Calculated properties

Formula  Symmetry  Functional  Result
Al4Hf2C5  R-3m, No. 166  PET-OMat-S (machine-learned potential)  conventional cell volume (hexagonal axes) 393.5 Å³; number of formula units Z 3
LiO3Br  R3m, No. 160  LAK  volume of the conventional unit cell (hexagonal axes, Z = 3) 239.9 Å³
LaBiV2O7  Imma, No. 74  PBE+U  volume of the unit cell 561.9 Å³; number of atoms in the cell 44
Sc6ZrS8  Fm-3m, No. 225  r2SCAN  unit cell volume 1117 Å³; number of formula units Z 4
α-CsSnI3  Pm-3m  AM05  cell volume V 236.5 Å³; number of formula units Z 1
chalcopyrite ZnSnP2  I-42d  r2SCAN  unit cell volume 361.2 Å³; number of formula units Z 4; volume per atom 22.57 Å³
CsCl-type TiZn  -  PBEsol  unit cell volume (2 atoms) 29.73 Å³
LiYScIr  F-43m  r2SCAN  unit-cell volume 306.7 Å³; number of atoms in the cell 16
InAlO3  R3m, No. 160  MACE-MPA-0+D3(BJ) (machine-learned potential)  cell volume (hexagonal axes, Z = 6) 345.8 Å³
SnBiS  C2/m, No. 12  rev-vdW-DF2  volume of the unit cell (12 atoms) 361.5 Å³
AuAsSe4  C2/c, No. 15  HSE06  cell volume (24 atoms) 688.4 Å³
Mn5Au7  C2/m, No. 12  PBEsol  conventional cell volume 378.0 Å³; number of formula units Z 2
Co2PtNi  Pmmm  PET-OMat-S (machine-learned potential)  volume of the conventional unit cell 48.84 Å³; number of atoms in the cell 4
ordered Mg0.75Hg0.25S  Pmm2, No. 25  PBEsol  cell volume V 185.6 Å³; number of atoms in the cell 8; volume per atom 23.19 Å³
PtGe2Te3  Immm, No. 71  vdW-DF-cx  volume of the unit cell (12 atoms) 292.1 Å³
PtPdNi2Ge4  Pm, No. 6  MACE-MPA-0 (machine-learned potential)  unit cell volume (8 atoms) 122.4 Å³
Ga4Al2PSb5  P3m1, No. 156  r²SCAN0  cell volume V 324.8 Å³; number of atoms in the cell 12
HfWO5  Pm, No. 6  PET-OMat-S (machine-learned potential)  unit-cell volume 99.98 Å³; number of atoms in the cell 7
ordered ZnSe0.2Te0.8  I-4m2, No. 119  PBEsol  cell volume V (20 atoms) 534.9 Å³; volume per atom 26.74 Å³
SnF4 (tin(IV) fluoride)  I4/mmm, No. 139  PBE0  cell volume V 140.1 Å³; number of formula units Z 2; volume per atom 14.01 Å³
Hg4STe3  C2/m  HSE03  unit cell volume 425.0 Å³; number of formula units Z 2
fcc platinum  -  PET-MAD-S 1.6 (machine-learned potential)  volume of the unit cell 61.66 Å³; number of atoms in the cell 4
SiCl2  Pnma  r²SCAN+rVV10  volume of the conventional unit cell (12 atoms) 338.8 Å³
ErScIr2  Fm-3m  r2SCAN  volume of the unit cell 286.2 Å³; number of atoms in the cell 16; volume per atom 17.89 Å³